Simulation summary

a photovoltaic cell's simulation (drift-diffusion, with HSE06's gap and AMSET on r²SCAN's bands) run on chalcopyrite-type CuPN2 finished: monochromatic cell efficiency η at 405 nm = 0.00 %
r²SCAN+rVV10 run on Zn-Ge-In-Sn-O glass (cation ratio Zn:Ge:In:Sn = 50:26:13:11) (remark: a learned potential made the glass; this method failed its lab check; its conductivities tend to be low) finished: Allen-Feldman thermal conductivity at 100 K = 0.446 W/m-K, Allen-Feldman thermal conductivity at 150 K = 0.572 W/m-K, Allen-Feldman thermal conductivity at 200 K = 0.653 W/m-K, Allen-Feldman thermal conductivity at 250 K = 0.707 W/m-K, Allen-Feldman thermal conductivity at 400 K = 0.791 W/m-K, Allen-Feldman thermal conductivity at 500 K = 0.816 W/m-K
r²SCAN with HSE06 band edges run on SrCaSn (Pnma), H interstitial (H_i) (remark: further charges may be stable) finished: charge-state transition level (+/-) referenced to the VBM = 0.08 eV, charge-state transition level (+/-) under the CBM = 0.59 eV
r²SCAN run on LaRu2Si (Cmcm) finished: stiffness coefficient c11 = 204 GPa, stiffness coefficient c12 = 101 GPa, stiffness coefficient c13 = 91.2 GPa, stiffness coefficient c22 = 185 GPa, stiffness coefficient c23 = 122 GPa, stiffness coefficient c33 = 275 GPa
r²SCAN run on ZrFe5P3 (Pnma), (101) surface, outermost layer ZrFe, subsurface Fe and, on the other side, outermost layer P, subsurface Fe and ZrP finished: mean surface energy γ = 1.97 J m-2, azimuthally averaged mean surface stress (tensile > 0) = 0.1 N/m
r²SCAN + SOC run on BaAu2F12 (P-4m2), p-type transport (remark: The holes are so heavy that they may hop rather than move in bands, which the calculation assumes) finished: thermoelectric power at 600 K and a carrier density of 1e+18 cm⁻³ = 784 μV K⁻¹, thermoelectric power at 600 K and a carrier density of 1e+19 cm⁻³ = 586 μV K⁻¹, thermoelectric power at 600 K and a carrier density of 1e+20 cm⁻³ = 388 μV K⁻¹, thermoelectric power at 600 K and a carrier density of 1e+21 cm⁻³ = 194 μV K⁻¹
r²SCAN+rVV10 run on RbBiTeSe (R3m) finished: hole effective mass in the ab plane = 1.0 m_e, effective mass of holes in the c direction = 3.9 m_e
rVV10 run on As4Te3 (R-3m), at 1.5 GPa finished: wavenumber of the lowest-lying optical phonon at the Brillouin zone centre (negative if imaginary) = 39.40 cm⁻¹
r²SCAN run on CuMo3O10·H2O (Pnma) finished: E_above_hull = 35 meV atom⁻¹, cohesive energy per atom = 5.04 eV atom⁻¹, crystal density = 4.22 g/cc
r²SCAN run on Rh3Zn2Al (Cmmm) finished: mean Rh Bader volume = 17.8 Å3, mean Zn Bader volume = 10.4 Å3, mean Al Bader volume = 5.1 Å3
r²SCAN+rVV10 run on C14H26N2O10 (P1) finished: stiffness coefficient c45 = -2.3 GPa, stiffness coefficient c46 = 2.4 GPa, stiffness coefficient c56 = 1.9 GPa
r²SCAN+rVV10 run on Nb5SiSb2 (Pnma), (111) surface finished: surface energy γ = 1.57 J m-2
r²SCAN run on HfSnO4 (P4/nmm) finished: V/N = 10.8 Å^3/atom
r²SCAN+rVV10 run on RbTlHgCl6 (P312) finished: mean net atomic charge of Rb from Bader analysis = 0.89 e, mean net atomic charge of Tl from Bader analysis = 1.41 e, mean net atomic charge of Hg from Bader analysis = 0.97 e, mean net atomic charge of Cl from Bader analysis = -0.54 e
MACE-MPA-0 (machine-learned potential) run on Au3InSb (P-6m2) finished: wavenumber of the lowest-lying optical phonon at the Brillouin zone centre (negative if imaginary) = -32.48 cm⁻¹
PET-OMat-S (machine-learned potential) run on MnFe3PtPd (Pmm2) finished: heat of formation = -0.05 eV atom⁻¹